DFT results

Task: estimate the r2SCAN+rVV10 with HSE06 band edges result for AlGaAs2(112) [zincblende (110)] deposited on Sc2O3(110).
Answer: ΔE_v (AlGaAs2 relative to Sc2O3) 3.08 eV and ΔE_c (AlGaAs2 relative to Sc2O3) -0.851 eV

Q: What does r2SCAN+rVV10 with HSE06 band edges give for SnSb2Te4(0001) deposited on Cr2O3(0001)?
A: The ΔE_v (SnSb2Te4 relative to Cr2O3) is 1.59 eV and the ΔE_c (SnSb2Te4 relative to Cr2O3) is -2.74 eV.

Q: What does r2SCAN+rVV10 with HSE06 band edges give for NaNO3(0001) deposited on OsSb2(110)?
A: The ΔE_v (NaNO3 relative to OsSb2) is -2.99 eV and the ΔE_c (NaNO3 relative to OsSb2) is 1.26 eV.

Q: What does r2SCAN+rVV10 with HSE06 band edges give for MgTe(10-10) deposited on Ca2SnO4(010)?
A: The ΔE_v (MgTe relative to Ca2SnO4) is 2.68 eV and the ΔE_c (MgTe relative to Ca2SnO4) is 1.31 eV.

Task: estimate the r2SCAN+rVV10 with dielectric-dependent hybrid r2SCAN band edges result for GaAs(110) deposited on InGaP2(112) [zincblende (110)], fit 2 (remark: not checked against measurements).
Answer: ΔE_v (GaAs relative to InGaP2) 0.38 eV and ΔE_c (GaAs relative to InGaP2) -0.16 eV
Experiment gives the interface of Ga0.5In0.5P with GaAs a valence band offset of 262 meV (GaAs's edge is the higher, film, lattice-matched, from band gap difference of 483 meV minus measured conduction band offset, infrared intersubband absorption). Experiment gives the interface of GaAs with Ga0.5In0.5P a conduction band offset of 137 meV (Ga0.5In0.5P's edge is the higher, composition x about 0.5, BEEM spectroscopy).

Task: estimate the r2SCAN+rVV10 with HSE06 band edges result for ZnAl2O4(110) deposited on BaSnO3(110), fit 2.
Answer: ΔE_v (ZnAl2O4 relative to BaSnO3) 0.123 eV and ΔE_c (ZnAl2O4 relative to BaSnO3) 3.58 eV

Q: What does r2SCAN+rVV10 with HSE06 band edges give for AgCl(100) deposited on InAs(100)?
A: The ΔE_v (AgCl relative to InAs) is -1.32 eV and the ΔE_c (AgCl relative to InAs) is 0.746 eV.

Q: What does r2SCAN+rVV10 with HSE06 band edges give for I-42d AgInSe2(110) on F-43m TiCoSb(110)?
A: The ΔE_v (AgInSe2 relative to TiCoSb) is -0.63 eV and the ΔE_c (AgInSe2 relative to TiCoSb) is -1.15 eV.

Task: estimate the r2SCAN+rVV10 with HSE06 band edges result for SrTe(100) deposited on CuInS2(110).
Answer: ΔE_v (SrTe relative to CuInS2) -0.17 eV and ΔE_c (SrTe relative to CuInS2) 0.84 eV

Q: What does r2SCAN+rVV10 with HSE06 band edges give for GaP(110) deposited on Bi2SiO5(100), fit 4?
A: The ΔE_v (GaP relative to Bi2SiO5) is 2.05 eV and the ΔE_c (GaP relative to Bi2SiO5) is 0.528 eV.

Task: estimate the r2SCAN+rVV10 with HSE06 band edges result for Ca2Sn(001) deposited on MgTiO3(01-12).
Answer: ΔE_v (Ca2Sn relative to MgTiO3) 4.78 eV and ΔE_c (Ca2Sn relative to MgTiO3) -0.11 eV

Task: estimate the r2SCAN+rVV10 with HSE06 band edges result for cubic BN(110) deposited on P2O5(100).
Answer: ΔE_v (BN relative to P2O5) 4.10 eV and ΔE_c (BN relative to P2O5) 2.29 eV

Task: estimate the r2SCAN+rVV10 with HSE06 band edges result for R-3m SrNiF6(10-10) on P4/nmm BaHCl(001).
Answer: ΔE_v (SrNiF6 relative to BaHCl) -2.83 eV and ΔE_c (SrNiF6 relative to BaHCl) -3.43 eV

Task: estimate the r2SCAN+rVV10 with HSE06 band edges result for tetragonal HfO2(100) deposited on CuAlS2(110).
Answer: ΔE_v (HfO2 relative to CuAlS2) -3.18 eV and ΔE_c (HfO2 relative to CuAlS2) -0.00975 eV

Q: What does r2SCAN+rVV10 with HSE06 band edges give for RbTbSe2(10-11) deposited on Ag3AsS4(110) (remark: 4f levels left out)?
A: The ΔE_v (RbTbSe2 relative to Ag3AsS4) is 0.44 eV and the ΔE_c (RbTbSe2 relative to Ag3AsS4) is 1.39 eV.

Task: estimate the r2SCAN+rVV10 result for F-43m InAs(110) on F-43m InP(110).
Answer: ΔE_v (InAs relative to InP) 0.36 eV

Task: estimate the r2SCAN+rVV10 with HSE06 band edges result for CuCrO2(1-102) deposited on InGaP2(100) [zincblende (110)], fit 2.
Answer: ΔE_v (CuCrO2 relative to InGaP2) -0.550 eV and ΔE_c (CuCrO2 relative to InGaP2) 0.929 eV

Q: What does HSE06 give for InGaP2(112) [zincblende (110)] deposited on AlGaAs2(112) [zincblende (110)], fit 2 (remark: not checked against measurements)?
A: The ΔE_v (InGaP2 relative to AlGaAs2) is -0.13 eV and the ΔE_c (InGaP2 relative to AlGaAs2) is -0.10 eV.

Q: What does r2SCAN+rVV10 with HSE06 band edges give for CoF2(100) deposited on YFeO3(001)?
A: The ΔE_v (CoF2 relative to YFeO3) is 0.17 eV and the ΔE_c (CoF2 relative to YFeO3) is 1.51 eV.

Q: What does r2SCAN+rVV10 with HSE06 band edges give for NiF2(110) deposited on SiC2N4(110)?
A: The ΔE_v (NiF2 relative to SiC2N4) is 0.197 eV and the ΔE_c (NiF2 relative to SiC2N4) is 0.623 eV.

Task: estimate the r2SCAN+rVV10 with HSE06 band edges result for ZnAl2O4(100) deposited on MgS(100).
Answer: ΔE_v (ZnAl2O4 relative to MgS) -1.91 eV

Task: estimate the r2SCAN+rVV10 with HSE06 band edges result for MgCN2(01-12) deposited on RbSmS2(10-11) (remark: 4f levels left out).
Answer: ΔE_v (MgCN2 relative to RbSmS2) -0.205 eV and ΔE_c (MgCN2 relative to RbSmS2) 1.73 eV

Q: What does r2SCAN+rVV10 with HSE06 band edges give for MgPdF6(01-12) deposited on ZnO(10-10)?
A: The ΔE_v (MgPdF6 relative to ZnO) is -2.75 eV and the ΔE_c (MgPdF6 relative to ZnO) is -1.03 eV.

Task: estimate the r2SCAN+rVV10 result for AgInS2(103) deposited on CuAlTe2(103) (remark: not checked against measurements).
Answer: ΔE_v (AgInS2 relative to CuAlTe2) -0.84 eV and ΔE_c (AgInS2 relative to CuAlTe2) -1.61 eV